{"compound": "Sb4Te3", "space_group": "R-3m, no. 166", "method": "r²SCAN+rVV10", "formation energy [eV per atom]": -0.09}
{"compound": "PdRh2Te6", "space_group": "C2/m, no. 12", "method": "r²SCAN+rVV10", "mean atomic volume [Å^3/atom]": 24.4}
{"compound": "Co13Zn3", "space_group": "Amm2, no. 38", "method": "r2SCAN meta-GGA", "nearest-neighbour Co–Co distance [Å]": 2.37, "shortest Co–Zn distance [Å]": 2.47}
{"compound": "MgRuSc2", "space_group": "P4/mmm, no. 123", "method": "r2SCAN meta-GGA", "electronic DOS in a window of about ±0.2 eV centered on the Fermi energy [states/eV per atom]": 0.463, "mean Fermi speed [10⁵ m/s]": 3.934}
{"compound": "Al2Pt2Y", "space_group": "I4/mmm, no. 139", "method": "r2SCAN meta-GGA", "mean atomic volume [Å^3/atom]": 18.4}
{"compound": "Ba2Sn3Zn6", "space_group": "P-62m, no. 189", "method": "r2SCAN meta-GGA", "nearest-neighbour Zn–Zn distance [Å]": 2.50, "shortest Zn–Sn distance [Å]": 2.71, "shortest Ba–Sn distance [Å]": 3.53}
{"compound": "Ga2O6PtSr", "space_group": "R-3, no. 148", "method": "HSE06+BSE", "binding energy E_bind of the lowest momentum-direct exciton [eV]": 2.290, "energy of the first bright exciton [eV]": 3.908, "photon energy at which the absorption coefficient reaches 10 μm⁻¹ [eV]": 3.910}
{"compound": "Ba3GaO5", "space_group": "I4/mcm, no. 140", "method": "HSE06 hybrid DFT", "mh* in the heaviest direction [mₑ]": 3.2, "mh* (DOS) [mₑ]": 2.2, "effective valence band density of states (300 K) [cm^-3]": 8.1e+19}
{"compound": "amorphous AsSe (atomic ratio As:Se = 5:95)", "method": "r²SCAN+rVV10", "remark": "a learned potential made the glass", "mean Z*_As [e]": 1.55, "mean Z*_Se [e]": -0.09}
{"compound": "CoNi4PdPt2Si4", "space_group": "Amm2, no. 38", "method": "PET-OMat-S (machine-learned potential)", "mean atomic volume [Å^3/atom]": 12.5}
{"compound": "K3La(AsO4)2", "space_group": "P21", "system": "(100) surface, ending in K over O, from the bulk band edges", "method": "HSE06 hybrid DFT", "surface EA [eV]": 0.18}
{"compound": "chalcopyrite As2CdSi", "system": "(110) surface plane, terminated by As over CdSi", "method": "r2SCAN meta-GGA", "outward displacement of the outermost As atoms relative to the slab centre [Å]": 0.36}
{"compound": "CoMoPbRh5", "space_group": "Pmmm, no. 47", "method": "PET-OMat-S (machine-learned potential)", "formation energy [eV per atom]": -0.05}
{"compound": "cubic perovskite BaBiO3", "method": "r2SCAN meta-GGA", "main component Vzz of the EFG tensor at Ba [×10²¹ V/m²]": 0.00, "main component Vzz of the EFG tensor at Bi [×10²¹ V/m²]": 0.00, "main component Vzz of the EFG tensor at O [×10²¹ V/m²]": 10.9, "η of the EFG at O": 0.00, "modulus of the oxygen nuclear quadrupole coupling e²Qq/h [MHz]": 6.77, "highest pure quadrupole resonance frequency of oxygen [MHz]": 2.03}
{"compound": "LaO12Ta4", "space_group": "Im-3m, no. 229", "method": "r2SCAN meta-GGA", "formation energy [eV per atom]": -3.07}
{"compound": "BaCo2Sn2", "space_group": "C2/c, no. 15", "method": "r2SCAN meta-GGA", "number of 5p electrons per barium atom in filled states": 6.0, "centroid of the occupied Ba 5p PDOS (EF = 0) [eV]": -13.64, "number of 3d electrons per cobalt atom in filled states": 7.8, "centroid of the occupied Co 3d PDOS (EF = 0) [eV]": -2.20, "number of 5s electrons per tin atom in filled states": 1.6, "centroid of the occupied Sn 5s PDOS (EF = 0) [eV]": -7.51}
{"compound": "As3MoTa", "space_group": "C2/m, no. 12", "method": "r2SCAN meta-GGA", "mean atomic volume [Å^3/atom]": 18.4}
{"compound": "Ga2MgO6Sn", "space_group": "P-3m1, no. 164", "method": "rVV10", "lowest zone-center optical phonon frequency (negative if imaginary) [cm⁻¹]": 53.37, "Tr(κL)/3 at 300 K [W m⁻¹ K⁻¹]": 17.87, "κ_lat ⊥ c at 300 K [W m⁻¹ K⁻¹]": 25.15, "orientation-averaged phonon thermal conductivity at 300 K for isotopically pure material [W m⁻¹ K⁻¹]": 18.44}
{"compound": "AgCdInS3", "space_group": "Cm", "method": "r²SCAN+rVV10", "elastic shear modulus [GPa]": 13.7, "Young's modulus (Y) [GPa]": 38.4, "Poisson coefficient": 0.40, "ρ [g cm⁻³]": 4.86, "incompressibility K [GPa]": 61.8, "universal anisotropy factor AU": 1.6}
{"compound": "Mo2O9SbY", "space_group": "C2/c, no. 15", "system": "F_O center, 8f (0.08, 0.01, 0.9)", "method": "r²SCAN with HSE06 band edges", "0–0 transition energy for hole capture starting from charge state 0 [eV]": 2.67, "Franck–Condon relaxation energy on hole trapping by the 0 charge state [eV]": 0.91, "mean phonon energy ħω for hole capture at q = 0 [meV]": 76, "lower bound to the Huang-Rhys S factor for hole capture at a centre in charge state 0": 11.9, "classical hole capture barrier (q = 0) [eV]": 0.85, "vertical emission energy for radiative hole capture by the 0 state [eV]": 1.75}
{"compound": "Ba5In4Mg4", "space_group": "I4/m, no. 87", "method": "r2SCAN meta-GGA", "formation energy [eV per atom]": -0.37}
{"compound": "RuSe", "space_group": "P4/nmm, no. 129", "method": "r²SCAN+rVV10", "resistivity–mean free path product along the worst axis [×10⁻¹⁶ Ω m²]": 144}
{"compound": "Li4O6RhTi", "space_group": "C2, no. 5", "method": "r2SCAN meta-GGA", "energy above the convex hull [meV atom⁻¹]": 17, "atomisation energy per atom [eV per atom]": 5.00, "ρ [g cm⁻³]": 4.31}
{"compound": "Mg2ZnO3", "space_group": "Cmc21", "system": "Mg vacancy, in the growth that favours it most", "method": "r²SCAN with HSE06 band edges", "formation energy for EF in the middle of the band gap [eV]": 3.36}
{"compound": "AlNiPdPt", "space_group": "Pmmm, no. 47", "method": "r2SCAN meta-GGA", "Ni magnetic moment [μB]": 0.66, "Pd magnetic moment [μB]": 0.13, "Pt magnetic moment [μB]": 0.13}
{"compound": "Na2LuMoO4(PO4)", "space_group": "Ibca", "system": "Ho on Na's site, in the growth that favours it most", "method": "r²SCAN with HSE06 band edges", "remark": "further charges may be stable", "formation energy in the +2 charge state with the Fermi level at the valence band maximum [eV]": -6.68, "formation energy in the +1 charge state with the Fermi level at the valence band maximum [eV]": -2.40, "formation energy in the 0 charge state with the Fermi level at the valence band maximum [eV]": 2.44}
{"compound": "BBaSe3", "space_group": "P21/c, no. 14", "method": "r²SCAN+rVV10", "formation energy [eV per atom]": -1.06}
{"compound": "delafossite CoCuO2", "space_group": "R-3m, no. 166", "system": "gap: HSE06, wavelength: 248, period: 100, width: 30, height: 150", "method": "an index that was given by hand", "remark": "with an index that was given by hand", "real part of the film's complex refractive index at 248 nm": 2.79, "extinction coefficient κ of the film at a wavelength of 248 nm": 1.60}
{"compound": "CSiTi2", "space_group": "Imm2, no. 44", "method": "PBEsol+DMFT", "maximum long-time d-shell magnetic moment in the paramagnetic phase [μB]": 0.225, "highest instantaneous on-site magnetic moment of the d electrons [μB]": 1.608, "quasiparticle mass renormalization": 1.224}
{"compound": "AgBS2", "space_group": "I-42d, no. 122", "method": "r2SCAN meta-GGA", "remark": "signs depend on the cell's orientation", "second-order NLO tensor element d14 [pm/V]": 16.1}
{"compound": "BiMgO6Te", "space_group": "P-31c, no. 163", "system": "electrons as charge carriers", "method": "r²SCAN with spin–orbit coupling", "remark": "The undoped crystal's own electrons and holes change the coefficient by 10 μV/K or more up to 10²¹ per cm³ at 300 K, up to 10²¹ at 600 K and up to 10²¹ at 900 K, and the second set's often at heavier doping and lower temperature too. Those values, of which some even have their sign reversed, hang on the overlap, and on giving electrons and holes the same relaxation time. r2SCAN can close a real gap. HSE06 gives these bands no gap", "Seebeck coefficient (1e+18 cm⁻³ doping, 600 K) [μV K⁻¹]": 6, "Seebeck coefficient (1e+19 cm⁻³ doping, 600 K) [μV K⁻¹]": 6, "Seebeck coefficient (1e+20 cm⁻³ doping, 600 K) [μV K⁻¹]": 5, "Seebeck coefficient (1e+21 cm⁻³ doping, 600 K) [μV K⁻¹]": -3}
{"compound": "ZnScGaO4", "space_group": "Imma", "system": "at 600 K", "method": "r2SCAN meta-GGA", "lattice thermal conductivity (kL) [W m⁻¹ K⁻¹]": 6.2, "lattice thermal conductivity without isotope scattering [W m⁻¹ K⁻¹]": 6.3, "phonon thermal conductivity κph in grains of size 100 nm [W m⁻¹ K⁻¹]": 4.2, "phonon thermal diffusivity [mm²/s]": 1.8, "volumetric specific heat at constant volume [MJ/(m³ K)]": 3.47, "heat-capacity-weighted anharmonic phonon linewidth as a percentage of frequency": 5.1}